With r²SCAN+rVV10 with HSE06 band edges, we obtain for a vacancy on the tin sublattice in Zn2SnSe4 [I-4] (under the most favorable growth conditions for the defect) (remark: further charges may be stable) a formation energy with Fermi level in mid gap of 2.54 eV.

With r²SCAN+rVV10 with HSE06 band edges, we obtain for F on S's site in bismuthinite (Bi2S3) [Pnma] (site 4c at 0.21 0.25 0.31, in the growth that favours it most) (remark: further charges may be stable) a formation energy with Fermi level in mid gap of 0.00 eV.

With r²SCAN with HSE06 band edges, we obtain for interstitial As in chalcopyrite GaAlAs2 [I-42d] (in the growth that favours it most) a formation energy with Fermi level in mid gap of 3.27 eV.

Calculations on a vacancy on the germanium sublattice in chalcopyrite cadmium germanium phosphide (under the most favorable growth conditions for the defect) with r²SCAN with HSE06 band edges (remark: further charges may be stable) yield a formation energy with Fermi level in mid gap of 1.69 eV.

With r²SCAN with HSE06 band edges, we obtain for europium incorporated on the calcium sublattice in SrCaSi [Pnma] (under the most favorable growth conditions for the defect) a formation energy with Fermi level in mid gap of -0.04 eV.

Calculations on N on Se's site in Cs2Ac2ZrSe6 [C2/m] (site 4i at 0.23 0 0.31, in the growth that favours it most) with r²SCAN+rVV10 with HSE06 band edges yield a formation energy with Fermi level in mid gap of 2.12 eV.

Calculations on a calcium-on-strontium antisite in SrCaSe2 [P4/nmm] (under the most favorable growth conditions for the defect) with r²SCAN+rVV10 with HSE06 band edges yield a formation energy with Fermi level in mid gap of -0.02 eV.

Calculations on a vacancy on the strontium sublattice in monoclinic double perovskite Sr2InNbO6 (under the most favorable growth conditions for the defect) with r²SCAN with HSE06 band edges yield a formation energy with Fermi level in mid gap of 0.93 eV.

Calculations on hydrogen in an interstitial position in K2Pb(SO4)2 (potassium lead sulfate) [R-3m] (under the most favorable growth conditions for the defect) with r²SCAN with HSE06 band edges yield a formation energy with Fermi level in mid gap of 1.38 eV.

Calculations on nitrogen incorporated on the oxygen sublattice in Ca2Al2O5 (dicalcium aluminate) [Fmmm] (Wyckoff position 16n (0.22, 0, 0.11), chemical-potential limit that minimizes the defect formation energy) with r²SCAN with HSE06 band edges yield a formation energy with Fermi level in mid gap of 1.65 eV.

Calculations on neodymium incorporated on the mercury sublattice in HgZnTe2 [P-4m2] (under the most favorable growth conditions for the defect) with r²SCAN+rVV10 with HSE06 band edges yield a formation energy with Fermi level in mid gap of 1.65 eV.

With r²SCAN+rVV10 with HSE06 band edges, we obtain for interstitial Te in KNaTe [Pnma] (in the growth that favours it most) a formation energy with Fermi level in mid gap of 1.38 eV.

Calculations on interstitial H in Ag3SbSe2S2 [C2] (in the growth that favours it most) with r²SCAN+rVV10 with HSE06 band edges yield a formation energy with Fermi level in mid gap of 1.04 eV.

With r²SCAN with HSE06 band edges, we obtain for terbium incorporated on the calcium sublattice in CaSc2S4 [Pnma] (under the most favorable growth conditions for the defect) a formation energy with Fermi level in mid gap of -0.72 eV.

Calculations on aluminum incorporated on the silicon sublattice in benitoite-type BaSi4O9 (defect on 2c at 1/3, 2/3, 0, in the growth limit where it forms most readily) with r²SCAN with HSE06 band edges (remark: further charges may be stable) yield a formation energy with Fermi level in mid gap of -0.23 eV.

With r²SCAN+rVV10 with HSE06 band edges, we obtain for magnesium incorporated on the indium sublattice in SrIn2S4 (strontium indium sulfide) [Fddd] (Wyckoff position 32h (0.09, 0, 0.95), at the chemical potential limit most favourable to the defect) (remark: further charges may be stable) a formation energy with Fermi level in mid gap of 0.50 eV.